Computed values

| Formula | Symmetry | Case | Functional | Result | measured |
|---|---|---|---|---|---|
| chromium titanium oxide CrTiO4 | P2/c | - | PBE | calculated density 4.08 g/cm^3; atomisation energy per atom 6.06 eV atom⁻¹; DOS at the Fermi level 0.16 per eV per atom | - |
| barium yttrium titanium oxide Ba2YTi3O8 | P4/mmm | - | PBEsol+DMFT at 600 K | relative DMFT spectral weight of the magnetic ions at the poorer gap edge (taken as 0 for no gap or a gap set by a wide band) 0.0 % | - |
| WSTe | R3m | freestanding sheet, 2-layer | PBE+D3(BJ) | cleavage energy Ecl 0.8 J m-2 | - |
| zinc aluminum telluride (ZnAl2Te4) | Pmm2 | - | r2SCAN+rVV10 | calculated density 4.87 g/cm^3; atomisation energy per atom 3.25 eV atom⁻¹ | ZnAl2Te4 (phase not stated): density = 4.95 g/cm³ (structure assignment uncertain) |
| HfTaC2 | P4/nmm | 2 + 2 superlattice | PBEsol | calculated density 13.81 g/cm^3; mean nearest-neighbour distance 2.218 angstrom; unit-cell edge length a 3.196 angstrom; cell length c 9.026 angstrom; mean interatomic distance between tantalum and its 6 nearest neighbouring atoms 2.244 angstrom; mean interatomic distance between hafnium and its 6 nearest neighbouring atoms 2.275 angstrom | Ta0.5Hf0.5C (alloy, rock salt, Fm-3m): density = 13.6 g/cm³ (X-ray diffraction) |
| tantalum nitride (TaN) | P6_3/mmc | - | r2SCAN | formation energy from the elements -1.2 eV atom⁻¹ | TaN (phase not stated): formation enthalpy = -59 kcal/mol (298 K) |
| SbCl5·H2O | P1 | - | optB86b-vdW | calculated band-gap energy 2.8 eV | - |
| NaSiBO4 | I-4 | - | HSE06 | calculated min. direct gap 7.88 eV | - |